crystal & symmetry & case & theory & remark & result \\
\hline
NiO$_{3}$Yb & P2$_{1}$/c, No. 14 & - & r2SCAN+U & - & energy above hull 5 meV/atom; density 8.97 g/cm³; formation energy with spin-orbit coupling -2.301 eV/atom \\
Ce$_{2}$Ge$_{5}$Rh$_{3}$ & Ibam, No. 72 & - & r2SCAN & - & electrons per atom (filled shells, Ce 5d) 2.3; band centre from the Fermi level (filled shells, Ce 5d) -2.75 eV; electrons per atom (filled shells, Ce 4f) 1.1; band centre from the Fermi level (filled shells, Ce 4f) -0.37 eV; electrons per atom (filled shells, Rh 4d) 8.3; band centre from the Fermi level (filled shells, Rh 4d) -2.89 eV \\
Fe$_{5}$Sn & P4/mmm, No. 123 & - & PET-OMat-S (machine-learned potential) & - & elastic constant C44 76.40 GPa; Poisson's ratio (Hill average) 0.225 \\
Mg2Al3TiS8 & R-3m & at 300 K & r2SCAN & - & median free path (heat carriers) 58 nm; median speed (heat carriers) 3.7 km/s; median lifetime (heat carriers) 12 ps \\
Ga$_{2}$O$_{6}$Ti$_{7}$ & C2/m, No. 12 & - & HSE06 & - & calculated band gap 0.00 eV \\
Ag$_{2}$AlGaSe$_{4}$ & I$\bar{4}$, No. 82 & electron trapped by its own lattice distortion & r2SCAN+rVV10 & no self-trapped carrier was found & trapping energy 0.00 eV \\
Ag$_{8}$Al$_{3}$La$_{3}$ & C2/m, No. 12 & - & r2SCAN & - & reflectance (450 nm) 54 %; reflectance (550 nm) 60 %; reflectance (633 nm) 61 %; reflectance (650 nm) 60 % \\
hafnium(IV) oxide (HfO$_{2}$) & Pca2$_{1}$, No. 29 & pair made of substitutional scandium on the hafnium site and substitutional fluorine on the oxygen site & HSE06 & the host may rearrange around Sc_Hf(+1) & binding energy (positive if they attract) (Fermi level at the host's own trapped hole's level) 0.07 eV \\